First-principles data

At the PET-OMat-S (machine-learned potential) level, NaAuSe (space group P4/nmm, tetragonal) shows a volume of the conventional unit cell (Z = 2) of 132.3 Å³ and a volume per atom of 22.04 Å³.

At the PET-OMat-S (machine-learned potential) level, Sn₂PbSTe₂ (space group Cm, monoclinic) shows a volume of the conventional unit cell of 374.8 Å³, a number of atoms in the cell of 12 and a volume per atom of 31.23 Å³.